Q: What does r²SCAN+rVV10 give for amorphous (HfO$_{2}$)$_{0.621}$(Al$_{2}$O$_{3}$)$_{0.228}$(La$_{2}$O$_{3}$)$_{0.152}$ (remark: a learned potential made the glass)?
A: The material density is 6.984 g/cm3, the E is 127.786 GPa, the ⟨CN_cation⟩ is 5.899, the avg. bond length is 2.138 angstrom and the formation energy per atom is -3.596 eV/atom.

Task: estimate the r2SCAN result for LaRhAl4Si2 in P4/mmm.
Answer: superconducting gap Δ 0.11 meV, London penetration length 62 nm, coherence length 730 nm, renormalized Sommerfeld coefficient γ$_{0}$(1 + λ$_{ep}$) 8.5 mJ/(K² mol of formula units), N(E$_{F}$) for both spins 0.31 per eV per atom and plasma frequency ω$_{p}$ 3.8 eV

Q: What does r²SCAN+rVV10 give for rhombohedral K$_{4}$Pr$_{3}$NpS$_{8}$ in R$\bar{3}$m?
A: The magnitude of the Np spin magnetic moment with spin-orbit coupling, excluding 4f moments is 3.54 μB and the total spin magnetization (SOC included, 4f moments excluded) is 3.87 μB per formula unit.

Q: What does r2SCAN give for orthorhombic Fe$_{5}$Rh in Cmmm?
A: The magnetization M is 2.47 μB/atom.

Q: What does r2SCAN give for cubic Pd$_{16}$S$_{7}$ in I$\bar{4}$3m?
A: The CIELAB lightness is 73, the a* coordinate in CIELAB color space is -2, the CIELAB b* is 7 and the C* value in CIELAB color space is 8.

Task: estimate the PBEsol result for monoclinic Na$_{2}$PtO$_{3}$ in C2/m.
Answer: ΔH$_{f}$ -1.23 eV/atom

Task: estimate the r2SCAN result for hexagonal Dy$_{3}$FeGaS$_{7}$ in P6$_{3}$.
Answer: average spin moment per Fe atom including induced moments 3.88 μB

Task: estimate the r²SCAN with HSE06 band edges result for F vacancy in YF3 in P-3c1 (site 12g at 0.07 0.37 0.92) (remark: further charges may be stable).
Answer: ZPL position for hole capture by a center of charge 0 7.80 eV, relaxation energy for hole capture in charge state 0 2.22 eV, mean energy of the phonons coupled to hole capture by a centre of charge 0 38 meV, lower-bound estimate of the Huang–Rhys parameter S for hole trapping in charge state 0 59.1, classical activation barrier to radiationless hole capture at a centre of charge 0 3.51 eV and luminescence peak if a centre of charge 0 captures a hole radiatively 5.58 eV